DFT results

At the MACE-MPA-0 (machine-learned potential) level, pyrite-type PdS2 (space group Pa-3) shows a conventional cell volume of 208.3 Å³ and a number of atoms in the cell of 12.

At the MACE-MPA-0 (machine-learned potential) level, cubic Si₄Ge₃C (space group P4̄3m) shows a conventional cell volume of 146.8 Å³, a number of formula units Z of 1 and a volume per atom of 18.35 Å³.

At the r2SCANh level, tetragonal Li₂Ta₂OSF₈ (space group P4/n) shows a conventional cell volume of 427.3 Å³ and a number of formula units Z of 2.

According to GGA-PBEsol, orthorhombic Pb₂ScVO₆ (space group Amm2) has a conventional cell volume of 268.5 Å³ and a number of atoms in the cell of 20.

At the GGA-PBEsol level, Sc6As4TeS (space group C2/m) shows a conventional cell volume of 482.0 Å³ and a number of formula units Z of 2.

According to r2SCAN meta-GGA, hexagonal ScV₆Ge₄Si₂ (space group P6/mmm) has a conventional cell volume (13 atoms) of 191.2 Å³.

According to vdW-DF-C09, GaAs has a conventional cell volume (8 atoms) of 187.1 Å³ and a volume per atom of 23.38 Å³.

At the r2SCAN+rVV10 level, monoclinic Te₃Cl₂ (space group P2₁/c) shows a conventional cell volume of 654.8 Å³ and a number of formula units Z of 4.

At the r2SCAN meta-GGA level, orthorhombic Ca₂SiSe₄ (space group Pnma) shows a conventional cell volume of 793.5 Å³, a number of atoms in the cell of 28 and a volume per atom of 28.34 Å³.

At the DFT-LDA level, MgAl2CGe (space group P3m1) shows a conventional cell volume of 74.90 Å³ and a number of formula units Z of 1.

At the r2SCAN meta-GGA level, monoclinic Mo₃HSI₃ (space group C2/m) shows a conventional cell volume (Z = 4) of 771.2 Å³.

At the DFT-LDA level, cubic TiNiCuAl (space group F4̄3m) shows a conventional cell volume (16 atoms) of 198.4 Å³.

At the PET-OMAD-S (machine-learned potential) level, tetragonal Mo₅Ge₃ (space group I4/mcm) shows a conventional cell volume (32 atoms) of 472.6 Å³.

According to GGA-PBEsol, orthorhombic Mg₅Ir₆Al (space group Immm) has a conventional cell volume of 345.4 Å³ and a number of formula units Z of 2.

According to PBEsol+D3(BJ), tetragonal Cs₂HgTe₂ (space group I4/mmm) has a conventional cell volume (10 atoms) of 501.2 Å³ and a volume per atom of 50.12 Å³.

At the PET-MAD-S 1.6 (machine-learned potential) level, rhombohedral SnGe₁₄Si (space group R3m) shows a conventional cell volume (hexagonal axes, 48 atoms) of 1129 Å³.